Mn₃O₅ (C2/m, #12) was studied in r²SCAN+U (remark: the magnetic order is undecided), where its magnetic moment equals 11.00 μB/formula unit.

CGT (Cmc2₁, #36) was studied in r²SCAN+rVV10, where its magnetic moment equals 0.00 μB/formula unit.

LiNi₂RhO₆ (C2/m, #12) was studied in r2SCAN meta-GGA, where its net magnetic moment equals 0.00 μB/formula unit.

Within r2SCAN meta-GGA, BeB₄O₆(OH)₂ (P2₁, #4) is found to have a total magnetic moment of 0.00 μB per formula unit.

Mn₉Pt₂B₈ (Immm, #71) was studied in r2SCAN meta-GGA, where its magnetic moment equals 6.66 μB/formula unit.

Within r2SCAN meta-GGA, ε-iron monosilicide (remark: the magnetic order is undecided) is found to have a magnetic moment of 0.00 μB per formula unit.

Within PBE+U, Rh₃FeO₆ (Cmmm, #65) (remark: another spin order may be lower) is found to have a total magnetic moment per formula unit of 3.55 μB.

Within HSE06 hybrid DFT, Y3MoN5 (P21/m) is found to have a magnetic moment per formula unit of 0.00 μB.